First-principles data

Crystal	Symmetry	Case	Theory	Remark	Result
ZnInON	Pmc2<sub>1</sub>	hole-type charge carriers	r2SCAN with spin–orbit coupling	The undoped crystal's own electrons and holes change the coefficient by 10 μV/K or more up to 10¹⁸ per cm³ at 300 K, up to 10¹⁹ at 600 K and up to 10²⁰ at 900 K, and the second set's often at heavier doping and lower temperature too. Those values, of which some even have their sign reversed, hang on the gap, and on giving electrons and holes the same relaxation time. r2SCAN usually makes a gap too narrow. HSE06 gives these bands a gap of 1.10 eV	S (300 K, doping 1e+18 cm⁻³) 374 uV/K; S (300 K, doping 1e+19 cm⁻³) 416 uV/K; S (300 K, doping 1e+20 cm⁻³) 223 uV/K; S (300 K, doping 1e+21 cm⁻³) 69 uV/K
Ca2LuNbO6	P21/c	electrons	HSE06 with spin–orbit coupling	-	S (300 K, doping 1e+18 cm⁻³) -516 uV/K; S (300 K, doping 1e+19 cm⁻³) -322 uV/K; S (300 K, doping 1e+20 cm⁻³) -168 uV/K; S (300 K, doping 1e+21 cm⁻³) -104 uV/K
Mg3CdS4	P-43m	holes	HSE06 with spin–orbit coupling	-	S (300 K, doping 1e+18 cm⁻³) 662 uV/K; S (300 K, doping 1e+19 cm⁻³) 465 uV/K; S (300 K, doping 1e+20 cm⁻³) 274 uV/K; S (300 K, doping 1e+21 cm⁻³) 117 uV/K
HPC-bismuth oxide	-	hole-type charge carriers	r2SCAN with spin–orbit coupling	-	S (300 K, doping 1e+18 cm⁻³) 673 uV/K; S (300 K, doping 1e+19 cm⁻³) 475 uV/K; S (300 K, doping 1e+20 cm⁻³) 277 uV/K; S (300 K, doping 1e+21 cm⁻³) 78 uV/K
calcium amide	P2<sub>1</sub>/c	hole-type charge carriers	r2SCAN with spin–orbit coupling	-	S (300 K, doping 1e+18 cm⁻³) 691 uV/K; S (300 K, doping 1e+19 cm⁻³) 493 uV/K; S (300 K, doping 1e+20 cm⁻³) 299 uV/K; S (300 K, doping 1e+21 cm⁻³) 136 uV/K
Sr<sub>3</sub>CaSe<sub>4</sub>	Cmmm	n-type conduction	HSE06 with spin–orbit coupling	-	S (300 K, doping 1e+18 cm⁻³) -488 uV/K; S (300 K, doping 1e+19 cm⁻³) -293 uV/K; S (300 K, doping 1e+20 cm⁻³) -119 uV/K; S (300 K, doping 1e+21 cm⁻³) -29 uV/K
Ag<sub>2</sub>BeSiSe<sub>4</sub>	I-4	n-type conduction	HSE06 with spin–orbit coupling	-	S (300 K, doping 1e+18 cm⁻³) -272 uV/K; S (300 K, doping 1e+19 cm⁻³) -106 uV/K; S (300 K, doping 1e+20 cm⁻³) -28 uV/K
HgZn<sub>3</sub>O<sub>4</sub>	Pmn2<sub>1</sub>	n-type conduction	HSE06 with spin–orbit coupling	-	S (300 K, doping 1e+18 cm⁻³) -282 uV/K; S (300 K, doping 1e+19 cm⁻³) -113 uV/K; S (300 K, doping 1e+20 cm⁻³) -31 uV/K
CuGaI<sub>4</sub>	I-4	n-type conduction	HSE06 with spin–orbit coupling	-	S (300 K, doping 1e+18 cm⁻³) -496 uV/K; S (300 K, doping 1e+19 cm⁻³) -305 uV/K; S (300 K, doping 1e+20 cm⁻³) -158 uV/K; S (300 K, doping 1e+21 cm⁻³) -62 uV/K
hafnium nitride chloride	R-3m	n-type conduction	HSE06 with spin–orbit coupling	-	S (300 K, doping 1e+18 cm⁻³) -593 uV/K; S (300 K, doping 1e+19 cm⁻³) -395 uV/K; S (300 K, doping 1e+20 cm⁻³) -197 uV/K; S (300 K, doping 1e+21 cm⁻³) -37 uV/K
ZrTiO4	I41/a	electrons	r2SCAN with spin–orbit coupling	-	S (300 K, doping 1e+18 cm⁻³) -737 uV/K; S (300 K, doping 1e+19 cm⁻³) -538 uV/K; S (300 K, doping 1e+20 cm⁻³) -340 uV/K; S (300 K, doping 1e+21 cm⁻³) -144 uV/K
antifluorite Rb2Te	Fm-3m	electrons	HSE06 with spin–orbit coupling	-	S (300 K, doping 1e+18 cm⁻³) -344 uV/K; S (300 K, doping 1e+19 cm⁻³) -160 uV/K; S (300 K, doping 1e+20 cm⁻³) -44 uV/K
CaBiO<sub>3</sub>	P2<sub>1</sub>/c	hole-type charge carriers	r2SCAN with spin–orbit coupling	The undoped crystal's own electrons and holes change the coefficient by 10 μV/K or more up to 10¹⁹ per cm³ at 900 K, and the second set's often at heavier doping and lower temperature too. Those values hang on the gap, and on giving electrons and holes the same relaxation time. r2SCAN usually makes a gap too narrow. HSE06 gives these bands a gap of 1.44 eV	S (300 K, doping 1e+18 cm⁻³) 636 uV/K; S (300 K, doping 1e+19 cm⁻³) 438 uV/K; S (300 K, doping 1e+20 cm⁻³) 240 uV/K; S (300 K, doping 1e+21 cm⁻³) 62 uV/K
Al(OH)<sub>2</sub>Cl·2H<sub>2</sub>O	C2/c	hole-type charge carriers	r2SCAN with spin–orbit coupling	The holes are so heavy that they may hop rather than move in bands, which the calculation assumes	S (300 K, doping 1e+18 cm⁻³) 800 uV/K; S (300 K, doping 1e+19 cm⁻³) 602 uV/K; S (300 K, doping 1e+20 cm⁻³) 403 uV/K; S (300 K, doping 1e+21 cm⁻³) 204 uV/K
CIPS (CIPS)	-	n-type conduction	HSE06 with spin–orbit coupling	-	S (300 K, doping 1e+18 cm⁻³) -369 uV/K; S (300 K, doping 1e+19 cm⁻³) -182 uV/K; S (300 K, doping 1e+20 cm⁻³) -56 uV/K; S (300 K, doping 1e+21 cm⁻³) -34 uV/K
GeAs<sub>2</sub>Se<sub>4</sub>	R-3m	n-type conduction	r2SCAN with spin–orbit coupling	The undoped crystal's own electrons and holes change the coefficient by 10 μV/K or more up to 10¹⁸ per cm³ at 600 K and up to 10¹⁹ at 900 K, and the second set's often at heavier doping and lower temperature too. Those values hang on the gap, and on giving electrons and holes the same relaxation time. r2SCAN usually makes a gap too narrow. HSE06 gives these bands a gap of 0.75 eV	S (300 K, doping 1e+18 cm⁻³) -441 uV/K; S (300 K, doping 1e+19 cm⁻³) -256 uV/K; S (300 K, doping 1e+20 cm⁻³) -108 uV/K; S (300 K, doping 1e+21 cm⁻³) -58 uV/K
bismuthinite (bismuth sulfide)	Pnma	n-type conduction	r2SCAN with spin–orbit coupling	The undoped crystal's own electrons and holes change the coefficient by 10 μV/K or more up to 10¹⁸ per cm³ at 900 K, and the second set's often at heavier doping and lower temperature too. Those values hang on the gap, and on giving electrons and holes the same relaxation time. r2SCAN usually makes a gap too narrow	S (300 K, doping 1e+18 cm⁻³) -488 uV/K; S (300 K, doping 1e+19 cm⁻³) -291 uV/K; S (300 K, doping 1e+20 cm⁻³) -110 uV/K; S (300 K, doping 1e+21 cm⁻³) -24 uV/K
CuPt-ordered In<sub>2</sub>AsP	R3m	hole-type charge carriers	HSE06 with spin–orbit coupling	-	S (300 K, doping 1e+18 cm⁻³) 389 uV/K; S (300 K, doping 1e+19 cm⁻³) 217 uV/K; S (300 K, doping 1e+20 cm⁻³) 102 uV/K; S (300 K, doping 1e+21 cm⁻³) 41 uV/K
Ca<sub>2</sub>PtO<sub>4</sub>	Pbam	hole-type charge carriers	HSE06 with spin–orbit coupling	-	S (300 K, doping 1e+18 cm⁻³) 641 uV/K; S (300 K, doping 1e+19 cm⁻³) 443 uV/K; S (300 K, doping 1e+20 cm⁻³) 254 uV/K; S (300 K, doping 1e+21 cm⁻³) 100 uV/K
Rb3Cd2Cl7	I4/mmm	holes	r2SCAN with spin–orbit coupling	-	S (300 K, doping 1e+18 cm⁻³) 732 uV/K; S (300 K, doping 1e+19 cm⁻³) 534 uV/K; S (300 K, doping 1e+20 cm⁻³) 334 uV/K; S (300 K, doping 1e+21 cm⁻³) 125 uV/K
silver sulfate	I-42m	hole-type charge carriers	r2SCAN with spin–orbit coupling	-	S (300 K, doping 1e+18 cm⁻³) 515 uV/K; S (300 K, doping 1e+19 cm⁻³) 319 uV/K; S (300 K, doping 1e+20 cm⁻³) 140 uV/K; S (300 K, doping 1e+21 cm⁻³) 38 uV/K
Li2MgBr4	Cmmm	holes	HSE06 with spin–orbit coupling	-	S (300 K, doping 1e+18 cm⁻³) 649 uV/K; S (300 K, doping 1e+19 cm⁻³) 451 uV/K; S (300 K, doping 1e+20 cm⁻³) 259 uV/K; S (300 K, doping 1e+21 cm⁻³) 98 uV/K
cubic silver oxide	-	n-type conduction	HSE06 with spin–orbit coupling	-	S (300 K, doping 1e+18 cm⁻³) -410 uV/K; S (300 K, doping 1e+19 cm⁻³) -219 uV/K; S (300 K, doping 1e+20 cm⁻³) -71 uV/K
sodium selenate	Fddd	n-type conduction	r2SCAN with spin–orbit coupling	-	S (300 K, doping 1e+18 cm⁻³) -412 uV/K; S (300 K, doping 1e+19 cm⁻³) -221 uV/K; S (300 K, doping 1e+20 cm⁻³) -73 uV/K
GaAl<sub>2</sub>N<sub>3</sub>	Cc	n-type conduction	HSE06 with spin–orbit coupling	-	S (300 K, doping 1e+18 cm⁻³) -454 uV/K; S (300 K, doping 1e+19 cm⁻³) -266 uV/K; S (300 K, doping 1e+20 cm⁻³) -112 uV/K; S (300 K, doping 1e+21 cm⁻³) -29 uV/K
β-La<sub>2</sub>WO<sub>6</sub>	-	n-type conduction	HSE06	The electrons are so heavy that they may hop rather than move in bands, which the calculation assumes	S (300 K, doping 1e+18 cm⁻³) -711 uV/K; S (300 K, doping 1e+19 cm⁻³) -513 uV/K; S (300 K, doping 1e+20 cm⁻³) -314 uV/K; S (300 K, doping 1e+21 cm⁻³) -114 uV/K
RbCO<sub>2</sub>N<sub>5</sub>	Cc	hole-type charge carriers	r2SCAN with spin–orbit coupling	The holes are so heavy that they may hop rather than move in bands, which the calculation assumes	S (300 K, doping 1e+18 cm⁻³) 826 uV/K; S (300 K, doping 1e+19 cm⁻³) 628 uV/K; S (300 K, doping 1e+20 cm⁻³) 429 uV/K; S (300 K, doping 1e+21 cm⁻³) 229 uV/K
CdCl2-type cadmium bromide	R-3m	hole-type charge carriers	HSE06 with spin–orbit coupling	-	S (300 K, doping 1e+18 cm⁻³) 725 uV/K; S (300 K, doping 1e+19 cm⁻³) 527 uV/K; S (300 K, doping 1e+20 cm⁻³) 335 uV/K; S (300 K, doping 1e+21 cm⁻³) 164 uV/K
2H-lead iodide	P-3m1	n-type conduction	r2SCAN with spin–orbit coupling	-	S (300 K, doping 1e+18 cm⁻³) -408 uV/K; S (300 K, doping 1e+19 cm⁻³) -220 uV/K; S (300 K, doping 1e+20 cm⁻³) -85 uV/K; S (300 K, doping 1e+21 cm⁻³) -20 uV/K
hafnium tungstate	P-3m1	hole-type charge carriers	HSE06 with spin–orbit coupling	-	S (300 K, doping 1e+18 cm⁻³) 781 uV/K; S (300 K, doping 1e+19 cm⁻³) 583 uV/K; S (300 K, doping 1e+20 cm⁻³) 385 uV/K; S (300 K, doping 1e+21 cm⁻³) 191 uV/K
iridium diselenide	Pnma	n-type conduction	HSE06 with spin–orbit coupling	-	S (300 K, doping 1e+18 cm⁻³) 37 uV/K; S (300 K, doping 1e+19 cm⁻³) 37 uV/K; S (300 K, doping 1e+20 cm⁻³) 32 uV/K; S (300 K, doping 1e+21 cm⁻³) -28 uV/K
V2O5	P21/c	electrons	r2SCAN with spin–orbit coupling	-	S (300 K, doping 1e+18 cm⁻³) -536 uV/K; S (300 K, doping 1e+19 cm⁻³) -341 uV/K; S (300 K, doping 1e+20 cm⁻³) -171 uV/K; S (300 K, doping 1e+21 cm⁻³) -76 uV/K